* La$_{2}$CuAlSe$_{5}$ [Cmc2$_{1}$]: DFT (r2SCAN) computed non-polar reference's band gap 0.62 eV
* YScO$_{2}$(O$_{2}$) [Cm]: DFT (r2SCAN) computed non-polar reference's band gap 3.27 eV